First-principles data

Crystal	Symmetry	System	measured	Functional	Remark	Result
trigonal ZrSiC2	P3m1	under 10 GPa pressure	-	DSH	-	calculated minimum vertical band gap 1.266 eV
rhombohedral ZrSi5C6	R3	-	-	LDA	-	calculated minimum vertical band gap 1.789 eV
tetragonal ZnAlBO4	I-4	-	-	vdW-DF-cx	-	calculated minimum vertical band gap 4.380 eV
rhombohedral BaBiO3	R-3	+2.4% shear strain between [0001] and [11-20]	-	HSE06	doubtful: the cells may differ in a second way, such as a distortion that only some of them made, so their differences needn't come from the stated change	calculated minimum vertical band gap 2.013 eV; ΔE vs. the undeformed cell 0.592 meV atom⁻¹
Rb2LiIrBr6	P-3m1	-	-	PBEsol	-	calculated minimum vertical band gap 1.623 eV
tetragonal Sn2TeO5	P-42_1c	-	-	HISS	-	calculated minimum vertical band gap 2.405 eV
rhombohedral CaS2O6	R3	two-dimensional crystal, 1-layer slab	-	HISS	-	calculated minimum vertical band gap 8.449 eV
Cs2CaClI3	Immm	(010) surface, 9.1 Å film	-	vdW-DF-C09	-	calculated minimum vertical band gap 3.586 eV
triclinic C7H5Br2NO2	P-1	-	-	RS-DDH	-	calculated minimum vertical band gap 4.975 eV
trigonal BaZnSbH	P3m1	-	-	HSE06	-	calculated minimum vertical band gap 1.959 eV; directional harmonic mean hole mass ⟨1/mh*⟩⁻¹ 0.219 m_0
zinc-blende GaN	-	+3% biaxial strain parallel to (110), zero out-of-plane strain	unstrained GaN (zincblende, F-43m): band gap 3.3 eV (0 K, direct)	HSE06	-	calculated minimum vertical band gap 2.437 eV
scheelite-type CaWO4	-	+3% uniaxial deformation along [001]	-	evGW0@r2SCAN	-	calculated minimum vertical band gap 6.699 eV
rhombohedral BaPbF6	R-3	-	-	sX-LDA	-	calculated minimum vertical band gap 5.571 eV
rhombohedral BSiAsN4	R3	-	-	HSE06	-	calculated minimum vertical band gap 5.746 eV; directional harmonic mean hole mass ⟨1/mh*⟩⁻¹ 1.268 m_0
monoclinic ordered FrTlI1.5Br0.5	Pm	-1% uniaxial deformation along [001]	-	r2SCAN+SOC	-	calculated minimum vertical band gap 3.011 eV
C13H17Br2N5O2Pt	P-1	on the lattice of C13H17Cl2N5O2Pt	-	M05-2X	-	calculated minimum vertical band gap 5.816 eV